compound; symmetry; case; functional; formation energy with the Fermi level at midgap [eV]
Te2Se; P63mc; N replacing Se, in the growth that favours it most; r2SCAN+rVV10 with HSE06 band edges; 3.33